Formula	Symmetry	Case	measured	Method	Electron effective mass [m_e]
hexagonal BP (boron phosphide)	P-6m2, hexagonal	-	BP (zincblende, F-43m): electron mass = 0.67 m_e (300 K)	DFT (LDA)	0.30
In2Ge2O7	Fd-3m	+1.2% biaxial strain in the (001) plane	-	DFT-r2SCAN	0.21
Sr2CaTi2O7	I4mm	+0.75% biaxial strain in the (100) plane	-	revPBE	0.62
zinc-blende indium phosphide	F-43m, cubic	4 GPa	InP (F-43m) at ambient pressure: electron mass = 0.077 m_e (conductivity)	DFT-PBEsol	0.06